Simulation summary

* NaCl-type LiI(110) on top of inverse perovskite K<sub>3</sub>AuO(110): r²SCAN+rVV10 work of separation 0.576 J/m², shortest distance across 1.71 Å, interface dipole 1.84 eV
* ZrCuGe (Pnma), (001) surface, 14.6 Å film: DFT-r2SCAN density of states within about 0.2 eV of the Fermi level 0.560 states/eV per atom
* monolayer HfS<sub>2</sub> supported on IrO<sub>2</sub>(110): r²SCAN+rVV10 unrelaxed work of separation 0.381 J/m², spacing 2.31 Å, work function of the contact 6.01 eV, change of vacuum level on adding the sheet -0.166 eV
* AgCdIrH6 (F-43m): PET-MAD-S 1.6 (machine-learned potential) lowest optical phonon at the zone centre (negative if imaginary) -139.4 cm⁻¹
* Sr<sub>2</sub>CaGe<sub>2</sub> (P4/mbm): DFT-r2SCAN field gradient Vzz (Sr) 3.43 ×10²¹ V/m², field gradient's asymmetry (Sr) 0.53, quadrupole coupling size (Sr) 25.3 MHz, highest NQR line (Sr) 4.12 MHz, field gradient Vzz (Ca) 3.10 ×10²¹ V/m², field gradient's asymmetry (Ca) 0.00
* CsRhF<sub>4</sub> (P-1): DFT-r2SCAN bulk modulus 22 GPa
* Hf<sub>3</sub>Pt<sub>12</sub>In (P4/mmm): DFT-r2SCAN interband ε2 (3 eV) 23, interband ε2 (5 eV) 9.7
* ZrTiPdIn (P4mm), (110)-oriented surface, 8.5 Å slab: DFT-HSE06 (remark: doubtful: it includes the strain energy of another functional's geometry) surface energy 1.40 J/m²
* K<sub>2</sub>CmF<sub>7</sub> (C2/c): DFT-HSE06 computed band gap 1.00 eV
* Cu3ScTe3 (R-3): DFT-r2SCAN elastic constant (C15) -3.5 GPa
* Li<sub>24</sub>CuZn<sub>7</sub>P<sub>4</sub> (P3m1): DFT-r2SCAN bulk modulus 40 GPa
* AlCrF<sub>6</sub> (R-3): r²SCAN+U shear modulus 56.1 GPa, Young's modulus 117 GPa, Poisson ratio 0.05, density 3.58 g/cm³, hydrostatic bulk modulus 36.5 GPa, universal anisotropy index 2.7
* InCr2VO6 (R3): r²SCAN+U (remark: without LO-TO splitting) top optical phonon 659 cm⁻¹
* Rb<sub>2</sub>AgNp<sub>3</sub>S<sub>8</sub> (P1): r²SCAN+rVV10 mean Bader charge (Rb) 0.84 e, mean Bader charge (Ag) 0.49 e, mean Bader charge (Np) 2.03 e, mean Bader charge (S) -1.03 e
* PrTeSe<sub>2</sub> (Cmcm): r²SCAN+D4 shear modulus 26 GPa, Young's modulus 66 GPa
* Rb<sub>2</sub>SnAs<sub>2</sub> (Ibam), p-type carriers: r²SCAN + SOC (remark: The undoped crystal's own electrons and holes change the coefficient by 10 μV/K or more up to 10¹⁸ per cm³ at 900 K, and the second set's often at heavier doping and lower temperature too. Those values hang on the gap, and on giving electrons and holes the same relaxation time. r2SCAN usually makes a gap too narrow) highest power factor over relaxation time (300 K) 5.8 ×10¹⁰ W/(m K² s), highest power factor over relaxation time (600 K) 13 ×10¹⁰ W/(m K² s), highest power factor over relaxation time (900 K) 19 ×10¹⁰ W/(m K² s)